Computed values

Calculations on In1 Pd3 (Immm) with vdW-DF-cx yield a density of states within about 0.4 eV of the Fermi level of 0.524 states/eV per atom.